DFT results

HSE06 + SOC predicts that mobile holes (h⁺) in Ta₂La₂CaN₆ (I4/mmm) has a highest power factor over relaxation time (300 K) of 6.0 ×10¹⁰ W/(m K² s), a highest power factor over relaxation time (600 K) of 13 ×10¹⁰ W/(m K² s) and a highest power factor over relaxation time (900 K) of 24 ×10¹⁰ W/(m K² s).
r2SCAN + SOC predicts that electron carriers in CdHg₂SeS₂ (Cmc2₁) (remark: The undoped crystal's own electrons and holes change the coefficient by 10 μV/K or more up to 10¹⁸ per cm³ at 600 K and up to 10¹⁸ at 900 K, and the second set's often at heavier doping and lower temperature too. Those values hang on the gap, and on giving electrons and holes the same relaxation time. r2SCAN usually makes a gap too narrow. HSE06 gives these bands a gap of 0.79 eV) has a highest power factor over relaxation time (with a coefficient of at least 100 microvolt per K, 900 K) of 4.3 ×10¹⁰ W/(m K² s).
r2SCAN + SOC predicts that mobile holes (h⁺) in Nb₂Bi₄O₁₁ (P-1) (remark: The holes are so heavy that they may hop rather than move in bands, which the calculation assumes) has a highest power factor over relaxation time (300 K) of 7.9 ×10¹⁰ W/(m K² s), a highest power factor over relaxation time (600 K) of 10 ×10¹⁰ W/(m K² s) and a highest power factor over relaxation time (900 K) of 10 ×10¹⁰ W/(m K² s).
r2SCAN + SOC predicts that electron carriers in Al₃AgAs₂Te₂ (P-4m2) (remark: The undoped crystal's own electrons and holes change the coefficient by 10 μV/K or more up to 10¹⁸ per cm³ at 900 K, and the second set's often at heavier doping and lower temperature too. Those values hang on the gap, and on giving electrons and holes the same relaxation time. r2SCAN usually makes a gap too narrow. HSE06 gives these bands a gap of 1.46 eV) has a highest power factor over relaxation time (with a coefficient of at least 100 microvolt per K, 300 K) of 4.4 ×10¹⁰ W/(m K² s) and a highest power factor over relaxation time (with a coefficient of at least 100 microvolt per K, 600 K) of 14 ×10¹⁰ W/(m K² s).